Simulation summary

When CrFeRuGe in F4̄3m is calculated with r2SCAN, the wavelength of the dip in reflectivity is 500 nm and the dip reflectivity R_dip is 55 %.